Simulation summary

r²SCAN run on Cs2CaSnF6 (space group Fm-3m) finished: 2p-projected electron count per F site in the occupied bands = 5.8, mean energy of the filled fluorine 2p states measured from the valence band edge = -3.64 eV